MACE-MPA-0 (machine-learned potential) gives double perovskite FeNbO6Sr2 (space group I4/m, no. 87) (remark: not the ground state) a conventional cell volume of 261.5 Å³ and a number of formula units Z of 2.
DFT (r2SCAN) predicts that Pr2Rh2Ge (space group C2/c) has a cell volume (20 atoms) of 428.6 Å³ and a volume per atom of 21.43 Å³.
DFT-PBEsol gives CaFeSi2 (space group Cmcm, no. 63) a conventional cell volume of 266.2 Å³ and a number of formula units Z of 4.
DFT (r2SCAN) gives F6GaNaTl2 (space group Fm-3m, no. 225) a conventional cell volume (40 atoms) of 593.6 Å³.
PET-OMAD-S (machine-learned potential) predicts that IrLiSnZr (space group F-43m, no. 216) has a volume of the unit cell of 265.0 Å³ and a number of atoms in the cell of 16.
PET-OMat-S (machine-learned potential) predicts that MnNi12Pt3 (space group P4/mmm, no. 123) has a volume of the unit cell (Z = 1) of 190.6 Å³.
r²SCAN+rVV10 gives Zn2SnSiP4 (space group I-4) a conventional cell volume of 328.1 Å³ and a number of atoms in the cell of 16.
DFT-PBEsol predicts that Mg2Zn6S5Se3 (space group P3m1) has a unit cell volume of 338.9 Å³ and a number of formula units Z of 1.
r²SCAN+U gives FeHO2 (space group Pm, no. 6) a unit cell volume (20 atoms) of 246.0 Å³.
DFT-PBEsol gives thenardite-type Cd2O4Si a volume of the unit cell of 697.2 Å³ and a number of atoms in the cell of 56.
SG4 predicts that Rb2Cd2H4ClF (space group I4/mmm) has a cell volume V of 352.1 Å³ and a number of atoms in the cell of 20.
DFT (r2SCAN) gives Ac2AgAu3 (space group Pmm2, no. 25) a unit cell volume of 159.1 Å³ and a number of atoms in the cell of 6.
SevenNet-0 (machine-learned potential) gives NbO6Pb2Zr (space group P4/mmm, no. 123) a cell volume V (Z = 1) of 144.4 Å³ and a volume per atom of 14.44 Å³.
DFT (LDA) gives AgAs2Ga3Te2 (space group P-4m2, no. 115) a cell volume (Z = 1) of 203.6 Å³.
SOGGA predicts that Zr2Ni2Sn (space group Cmmm) has a conventional cell volume (10 atoms) of 170.0 Å³.
DFT-PBEsol predicts that CGe3 (space group P-4m2, no. 115) has a cell volume V of 67.31 Å³ and a number of formula units Z of 1.
DFT (r2SCAN) predicts that Ge3Ru4Ti (space group I4/mmm, no. 139) has a unit cell volume of 219.1 Å³ and a number of formula units Z of 2.
hybrid DFT (HSE06) predicts that AlLuPt2 (space group Fm-3m, no. 225) has a cell volume (16 atoms) of 276.6 Å³.
PET-OMat-S+D3(BJ) (machine-learned potential) gives Hf3S9SeZr2 (space group Cm, no. 8) a unit cell volume of 658.5 Å³ and a number of formula units Z of 2.
hybrid DFT (HSE06) gives LiO2Tm (space group I41/amd, no. 141) a unit cell volume of 192.8 Å³ and a number of atoms in the cell of 16.
SevenNet-l3i5 (machine-learned potential) predicts that ordered HgS0.75Se0.25 (space group P3m1, no. 156) has a cell volume of 224.3 Å³ and a number of atoms in the cell of 8.
Stillinger-Weber (force field) predicts that Hg5ZnSe2Te4 (space group P3m1) has a cell volume V of 370.2 Å³ and a number of formula units Z of 1.
DFT (r2SCAN) predicts that Cl2HgSSn (space group Cmcm, no. 63) has a unit cell volume of 509.8 Å³ and a number of formula units Z of 4.
r²SCAN+rVV10 predicts that y-O7Si2Y2 has a unit cell volume of 279.8 Å³ and a number of formula units Z of 2.